Computed values

monoclinic Ac₂C₂Te [C2/m] | r2SCAN+rVV10 | volume of the unit cell 258.9 Å³ | number of atoms in the cell 10
monoclinic Ni₅Ge₃ [C2/c] | PW91 | volume of the conventional unit cell 406.2 Å³ | number of atoms in the cell 32
cubic Li₂CuGe [Fm-3m] | r²SCAN | volume of the conventional unit cell 209.6 Å³ | number of atoms in the cell 16
cubic Pd₇Zn [Fm-3m] | PET-MAD-S 1.6 (machine-learned potential) | unit-cell volume 469.1 Å³ | number of atoms in the cell 32 | volume per atom 14.66 Å³
rhombohedral K₃Ag₃As₂ [R-3m] | r²SCAN | unit cell volume (hexagonal axes, 24 atoms) 663.4 Å³
orthorhombic Zr₂AlSi₃ [Amm2] | r²SCAN | unit-cell volume 205.1 Å³ | number of atoms in the cell 12
cerussite (lead carbonate) [Pnma] | PBEsol | cell volume 266.4 Å³ | number of atoms in the cell 20 | volume per atom 13.32 Å³
L12 YPd3 [Pm-3m] | revPBE | unit cell volume (4 atoms) 71.88 Å³